Simulation summary

When NiPtFeMn (P4mm) is calculated with PBEsol (remark: another spin order may be lower), the total spin moment per formula unit is 7.22 μB. We ran HSE06 on PbCo2F6 (P-31m) (remark: another spin order may be lower) and found that its total spin moment per formula unit is 6.00 μB. We ran r2SCAN+rVV10 on BiCuSr2 (Fm-3m) and found that its total spin moment per formula unit is 0.00 μB. We ran r2SCAN+rVV10 on Ni2SnSb (Pmmn) and found that its total spin moment per formula unit is 0.00 μB. When Tl2Ni2Te3 (I4/mmm) is calculated with r2SCAN+rVV10 (remark: the magnetic order is undecided), the total spin moment per formula unit is 0.00 μB. We ran r2SCAN0 on CdPd7BrF15 (R3) and found that its total spin moment per formula unit is 2.00 μB. When Ni7Re (Fm-3m) is calculated with r²SCAN, the total spin moment per formula unit is 3.69 μB. We ran LDA on CuCo3 (Pmmn) (remark: another spin order may be lower) and found that its total spin moment per formula unit is 4.80 μB. When BaCrC2O6 (I4/m) is calculated with r2SCAN+U, the total spin moment per formula unit is 0.00 μB. When NbCr3KO9 (Pmn21) is calculated with r²SCAN (remark: another spin order may be lower), the total spin moment per formula unit is 6.01 μB. We ran LDA on CoSc2 (I4/mcm) and found that its total spin moment per formula unit is 0.00 μB. When NbMnMg30O32 (P4/mmm) is calculated with r2SCAN+U, the total spin moment per formula unit is 2.00 μB. When HfTe4 (P4/nmm) is calculated with rev-vdW-DF2, the total spin moment per formula unit is 0.00 μB. When Rb2C2O5 (P21) is calculated with r²SCAN, the total spin moment per formula unit is 0.00 μB. When YTl2NaCl6 (R-3) is calculated with r2SCAN+rVV10, the total spin moment per formula unit is 0.00 μB. We ran rev-vdW-DF2 on SnBr2F2 (I4/mmm) and found that its total spin moment per formula unit is 0.00 μB. We ran r²SCAN on fluorite CdF2 (Fm-3m) and found that its total spin moment per formula unit is 0.00 μB. When Ag3Pd12Ge (P4/mmm) is calculated with r²SCAN, the total spin moment per formula unit is 0.70 μB. When RhGa5 (I4/mcm) is calculated with r²SCAN, the total spin moment per formula unit is 0.00 μB. We ran mBJ on GaMn2AgTe4 (I-42m) and found that its total spin moment per formula unit is 0.00 μB. When CuMn5 (Cmmm) is calculated with r²SCAN, the total spin moment per formula unit is 0.00 μB. When MoZnRa2O6 (Fm-3m) is calculated with r²SCAN, the total spin moment per formula unit is 0.00 μB. We ran r2SCAN+rVV10 on KICl4 (I4/mcm) and found that its total spin moment per formula unit is 0.00 μB. When VNa3Cl6 (P21/c) is calculated with r2SCAN+U (remark: the magnetic order is undecided), the total spin moment per formula unit is 2.0 μB.